First-principles data

Y₂FeZn (P4/mmm) was studied in DFT (r2SCAN), where its unscreened Drude plasma energy equals 4.03 eV, its smallest principal Drude plasma energy ħω_p equals 3.86 eV, its energy of the lowest plasmon mode equals 12.52 eV, its solar absorptance at zero transmittance equals 46 %, its luminous transmittance T_lum for a 10 nm thin film equals 40 % and its spectral width of the indefinite-permittivity range equals 0.00 eV.
Mg₂ZnN₂ (I4/mmm) (under an applied pressure of 16 GPa) was studied in DFT (r2SCAN), where its dilatation ΔV/V equals -10.06 %.
YNi₂Ga₂ (I4/mmm) was studied in DFT (r2SCAN), where its product of resistivity and electron mean free path along the least favourable axis equals 16.4 ×10⁻¹⁶ Ω m².
Interstitial tungsten (Wᵢ) in zincblende CdS (F4̄3m) was studied in DD-RSH-CAM (remark: further charges may be stable), where its full width at half maximum of the emission band at 300 K for electron capture at charge +4 equals 0.35 eV.
Within r2SCAN+U shifted to the HSE06 gap, LiLa₂CrO₆ (P1̄) is found to have a calculated energy difference ΔE (absorption onset minus band gap) of 0.02 eV, an absorption threshold for vertical transitions at α = 10 μm⁻¹ of 4.61 eV, an α_direct at λ = 589 nm of 0.00 per μm and a maximum theoretical PV efficiency for a 0.5-micrometer-thick absorber (direct absorption only) of 9.0 %.
Mg₁₅Hf (P6̄m2) was studied in DFT (r2SCAN), where its partial DOS of Hf 5d states at E_F per eV and Hf atom equals 2.05.
Aluminum on the zinc site (Al(Zn)) in Zn₄V₂O₉ (P2₁) (site 2a: 0.28 0.7 0.39) was studied in r2SCAN with HSE06 band edges (remark: further charges may be stable), where its free-to-bound emission linewidth at 300 K (hole capture in charge state 0) equals 0.61 eV.
Within r2SCAN with HSE06 band edges, interstitial zinc (Znᵢ) in ceria (CeO₂) (remark: further charges may be stable) is found to have a no-phonon line energy for hole trapping by the defect in charge state +1 of 3.08 eV, an E_rel (h⁺ capture at q = +1) of 0.37 eV, a ⟨ħω⟩ (h⁺ capture, initial q = +1) of 65 meV, a lower bound on the Huang–Rhys factor S for hole capture in charge state +1 of 5.6, a classical barrier ΔE_b for non-radiative hole capture in the +1 charge state of 5.02 eV and a PL band maximum ħω_max for radiative capture of a VBM hole in charge state +1 of 2.71 eV.
PtS₄F (P1̄) was studied in r2SCAN+rVV10, where its in-plane effective electron mass m*_e,∥ equals 0.96 m0, its density of states effective mass for electrons equals 1.9 m0, its conduction-band effective DOS at 300 K equals 6.4e+19 cm^-3, its splitting between the lowest and second-lowest conduction bands equals 0.10 eV, its valence-band hole effective mass equals 1.2 m0 and its hole effective mass parallel to the layers equals 1.0 m0.
Within DFT (r2SCAN), NaLi₂VS₄ (I4̄2m) is found to have a valence-band separation E_v1 − E_v2 of 0.20 eV.
CaTi₂O₅ (Cmcm) was studied in DFT (r2SCAN), where its hull distance equals 74 meV atom⁻¹, its atomization energy per atom equals 6.54 eV atom⁻¹ and its density equals 3.56 g/cm³.
The (010) surface of Sr2CrN3 (P-1) (ending in Sr over N, from the bulk band edges) was studied in DFT (r2SCAN) (remark: The ionisation energy lies outside the usual range, so it may be wrong), where its CBM depth below vacuum equals 0.6 eV.
Within hybrid DFT (HSE06), YLaSi2 (Amm2) is found to have an average volume per atom of 24 Å3/atom.
Within DFT (r2SCAN), MgPt₆Ge (P4/mmm) (remark: metallic, and in good metals electrons carry most of the heat) is found to have a B/G ratio of 2.82, a compressional wave velocity of 4.31 km/s, a v_t of 2.12 km/s, an average speed of sound of 2.38 km/s, a Debye temperature θ_D of 286 K and a minimal lattice thermal conductivity (k_min) of 0.78 W/(m·K).
Within HSE06+SOC, electrons in BeAl2SiN4 (I-42m) is found to have a S (600 K, doping 1e+18 cm⁻³) of -476 uV/K, a S (600 K, doping 1e+19 cm⁻³) of -284 uV/K and a S (600 K, doping 1e+20 cm⁻³) of -139 uV/K.
Ba₂SrZn₂ (Cmmm) was studied in DFT (r2SCAN), where its occupation n_5p per Ba atom equals 6.0, its Ba 5p-band center vs. E_F (occupied states) equals -14.30 eV, its occupation n_3d per Zn atom equals 10 and its Zn 3d-band center vs. E_F (occupied states) equals -7.35 eV.
LaZrBi3 (Pbcm) was studied in r2SCAN+rVV10, where its average QTAIM charge of La equals 1.47 e, its average QTAIM charge of Zr equals 1.25 e and its average QTAIM charge of Bi equals -0.91 e.
Within DFT (r2SCAN), Pt₂PdSi (Cmcm) is found to have an Im ε_inter at ħω = 3 eV of 11 and an Im ε_inter at ħω = 5 eV of 7.4.
Within DFT (r2SCAN), TaW2Fe9 (R-3m) is found to have a J_s of 1.56 T and a spin polarisation P(E_F) of 5 %.
Within r2SCAN+rVV10, ordered RaTe₀.₅Se₀.₅ (R3̄m) is found to have an EFG tensor eigenvalue V_zz for Ra of 0.65 ×10²¹ V/m², a Ra quadrupolar asymmetry parameter η_Q of 0.00, an EFG tensor eigenvalue V_zz for Te of 2.55 ×10²¹ V/m², a Te quadrupolar asymmetry parameter η_Q of 0.00, an EFG tensor eigenvalue V_zz for Se of -1.28 ×10²¹ V/m² and a Se quadrupolar asymmetry parameter η_Q of 0.00.
ordered Hf₀.₅Zr₀.₅Ru (P4/mmm) was studied in DFT (r2SCAN), where its product of resistivity and electron mean free path along the least favourable axis equals 20.2 ×10⁻¹⁶ Ω m².
LaTiSe₃ (Pnma) was studied in DFT (r2SCAN), where its maximum spin moment within an atomic sphere equals 0.78 μB and its min E(other magnetic orders) − min E(altermagnetic orders) equals -19 meV per magnetic atom.
GaAl₂CrS₆ (C2/c) was studied in DFT (r2SCAN), where its EFG tensor eigenvalue V_zz for Ga equals -5.15 ×10²¹ V/m², its Ga quadrupolar asymmetry parameter η_Q equals 0.04, its size of the Ga NMR quadrupolar coupling C_Q equals 21.3 MHz, its highest nuclear quadrupole resonance frequency of gallium equals 10.6 MHz, its EFG tensor eigenvalue V_zz for Al equals 1.03 ×10²¹ V/m² and its Al quadrupolar asymmetry parameter η_Q equals 0.85.
Within r2SCAN+rVV10, Cs3KCd2Cl8 (P-3m1) is found to have a first-neighbor distance r(Cd–Cl) of 2.39 angstrom, a first-neighbor distance r(K–Cl) of 2.93 angstrom and a first-neighbor distance r(Cs–Cl) of 3.27 angstrom.